compound  space group  case  functional  remark  result  experiment
tetragonal ordered Mg0.5Cd0.5Se  P-4m2, tetragonal  -  r²SCAN+rVV10  -  selenium electric field gradient (V_zz) -6.71 ×10²¹ V/m²; asymmetry parameter of the electric field gradient at Se 0.86  -
hexagonal Mg2LaHgP3  P63/mmc, hexagonal  -  DFT-PBEsol  doubtful: differences from other cells or methods may come from unequal k-meshes, smearings or other settings  softest optical mode frequency at q = 0 (negative if unstable) 11.77 cm^-1  -
KEu(SO4)2·H2O  P21/c  151Eu Mössbauer spectrum  DFT (r2SCAN)  -  Eu IS vs. EuF3 0.4 mm/s  -
tetragonal HgZnSi2Bi4  I-4, tetragonal  -  DFT (r2SCAN)  without LO-TO splitting  highest phonon wavenumber at q = 0 (without LO–TO splitting) 300 cm^-1  -
trigonal Al2BAs3  P3m1, trigonal  P = 3 GPa  hybrid DFT (HSE06)  -  computed direct band gap 1.339 eV  -
Os3Ir on amorphous SiO2  -  -  r²SCAN with HSE06 band edges  a learned potential made the glass; doubtful  Φ_Bp 4.539 eV  -
hexagonal YMgIr  P-62m, hexagonal  -  DFT (r2SCAN)  -  σ_abs/V for a small spherical nanoparticle in water at λ = 400–700 nm 15 μm²/μm³; σ_abs/V for a small spherical nanoparticle in water at λ = 700–1350 nm 4.0 μm²/μm³  -
monoclinic La2Pd6Ge  C2/m, monoclinic  -  DFT (r2SCAN)  -  ε_2 at 3 eV excluding the intraband (Drude) term 14; ε_2 at 5 eV excluding the intraband (Drude) term 8.9  -
BaSrZn2SiAl  P3m1  -  DFT-PBEsol  -  softest optical mode frequency at q = 0 (negative if unstable) 67.70 cm^-1; phonon-limited basal-plane resistivity at 300 K 40.76 μΩ·cm; phonon-induced electrical resistivity in the c direction at 300 K 482.3 μΩ·cm; electron-phonon coupling parameter 0.630; mean free path l_e of conduction electrons at 300 K 3.757 nm  -
tetragonal VPd5Zn4  P4/mmm, tetragonal  -  DFT (r2SCAN)  -  density of states at the Fermi energy 0.31 per eV per atom  -
orthorhombic In3PAsSb  C222, orthorhombic  -  DFT (r2SCAN)  -  softest optical mode frequency at q = 0 (negative if unstable) 45.65 cm^-1; average lattice thermal conductivity at 300 K 12.00 W m-1 K-1; mean κ_lat of the monoisotopic crystal at T = 300 K 12.03 W m-1 K-1  -
orthorhombic ScInS3  Cmc21, orthorhombic  -  r²SCAN and r²SCAN+rVV10  signs depend on the cell's orientation  ionic contribution to the Pockels coefficient r33 2.60 pm/V; ionic contribution to the Pockels coefficient r23 -1.69 pm/V; ionic contribution to the Pockels coefficient r51 -0.30 pm/V; ionic contribution to the Pockels coefficient r13 0.36 pm/V; ionic contribution to the Pockels coefficient r42 -0.77 pm/V  -
trigonal SnBi4S7  P-3m1, trigonal  uniaxial strain ε = +2.4% along [11-20]  hybrid DFT (HSE06)  -  computed energy band gap 0.97 eV  -
Mg2ZnP2  P3m1  Zn vacancy  hybrid DFT (HSE06)  further charges may be stable  (+2/+4) charge transition level above the VBM 0.07 eV; (+2/+4) charge transition level below the CBM 1.58 eV; (−2/+2) charge transition level above the VBM 0.11 eV; (−2/+2) charge transition level below the CBM 1.54 eV  -
triclinic CsGaUO2(PO4)2  P-1, triclinic  -  DFT (r2SCAN)  -  valence-band separation E_v1 − E_v2 0.13 eV  -
orthorhombic Y2Ni4In3  Cmce, orthorhombic  -  DFT (r2SCAN)  -  atomic volume 18.0 Å3/atom  -
monoclinic Ni6Pt  C2/m, monoclinic  -  hybrid DFT (HSE06)  -  computed energy band gap 0.00 eV  -
cubic Cd3BeTe4  P-43m, cubic  -  r²SCAN+rVV10  -  volumetric mass density 5.71 g cm⁻³; energy relative to the most stable decomposition products 30 meV/atom; cohesive energy E_c 2.71 eV/atom  -
cubic strontium manganese trioxide (SrMnO3)  Pm-3m, cubic  -  r²SCAN+U  -  average Bader volume of Sr 14.5 Å3; average Bader volume of Mn 6.5 Å3; average Bader volume of O 11.2 Å3  -
Gd2O3  Ia-3  -  DFT (r2SCAN)  -  τ_4ph⁻¹/τ_tot⁻¹ for heat-carrying modes (r2SCAN-BTE, T = 300 K) 3.0 %  -
monoclinic K2CeAg2S4  C2/m, monoclinic  -  r²SCAN+rVV10  -  total magnetic moment per atom 0.00 μB per atom  -
Na2CdSi2O6  Pmn21  -  DFT (r2SCAN)  -  E_form -2.47 eV/atom  -
Fe55W13B32 amorphous alloy  -  -  DFT (r2SCAN)  a learned potential made the glass  specific mass 9.38 g cm⁻³  -
orthorhombic Mg2GeS4  Pnma, orthorhombic  antisite S on the Ge sublattice (SGe), growth conditions giving the lowest defect formation energy  r²SCAN with HSE06 band edges  -  ΔH_f (E_F = E_VBM + E_g/2) 2.17 eV  -
Cd4TeSe3  P-43m  Se on Cd's site  r²SCAN+rVV10 with HSE06 band edges  further charges may be stable  (+1/+2) charge transition level above the VBM 0.08 eV; (+1/+2) charge transition level below the CBM 1.32 eV; (0/+1) charge transition level above the VBM 0.32 eV; (0/+1) charge transition level below the CBM 1.08 eV; (−2/0) charge transition level above the VBM 1.37 eV; (−2/0) charge transition level below the CBM 0.03 eV  -
trigonal Ti2Mn2FeSn  P-3m1, trigonal  -  DFT (r2SCAN)  -  compression modulus 94 GPa  -
monoclinic Sr2Co(BO3)2  C2/m, monoclinic  -  r²SCAN+U  -  electron DOS mass m_de 19 m₀; N_c at 300 K 2e+21 per cm³; energy separation to the next conduction band of the same spin 0.88 eV; hole eff. mass 6.9 m₀; hole density-of-states effective mass 8.2 m₀; effective valence band density of states (300 K) 5.9e+20 per cm³  -
tetragonal ScZrTaO6  P42nm, tetragonal  +1.5% shear deformation between [001] and [110]  SCAN  -  computed direct band gap 3.847 eV  -
NH4CoPO4·H2O  Pmn21  -  r²SCAN+U+rVV10  -  hole effective mass along [100] 1.4 m₀; m_h* (∥ c) 3.8 m₀  -
monoclinic Cu2Al2SeS3  C2, monoclinic  hole transport  r²SCAN with spin–orbit coupling  -  peak thermoelectric power factor per relaxation time at 300 K for a thermopower magnitude of 100 μV/K or more 8.7 ×10¹⁰ W/(m K² s)  -
orthorhombic tellurium(IV) oxide (TeO2)  P212121, orthorhombic  Ni incorporated on the Te sublattice (NiTe), x_Ni = 25%  evGW@r²SCAN  -  computed largest eigenvalue gap in the neighborhood of the Fermi level 2.522 eV; computed occupied-unoccupied gap 2.522 eV  undoped TeO2 (amorphous): optical gap 3.37 eV
tetragonal La2RhCuAs2O2  P-4m2, tetragonal  -  DFT (r2SCAN)  -  width of the hyperbolic region 1.20 eV; mean ε2 over 800–2500 nm (interband only, no Drude term) 4.7  -